Simulation summary

Al2B2N3As (Pmm2) was studied in rVV10, where its unit-cell volume equals 114.8 Å³ and its number of atoms in the cell equals 8.
Within DFT (LDA), ScNbO4 (P-4m2) is found to have a unit-cell volume (Z = 1) of 60.79 Å³.